Calculated properties

At the HSE06 level, F on O's site next to a vacancy of Hf in HfO2 (Pca21) (remark: F_O–v_Hf(+1) can rearrange into a lower defect; the host may rearrange around F_O–v_Hf(+1); F_O–v_Hf can rearrange into a lower defect) shows a total magnetic moment in charge state +1 of 0 μ_B.